DFT results

| compound | symmetry | method | result |
|---|---|---|---|
| Ge2 Si3 | No. 160 | PET-OMat-S (machine-learned potential) | volume of the conventional unit cell (hexagonal axes) 648.5 Å³; number of formula units Z 6 |
| Hg1 Ho2 O4 | No. 12 | r²SCAN | volume of the conventional unit cell 407.7 Å³; number of atoms in the cell 28 |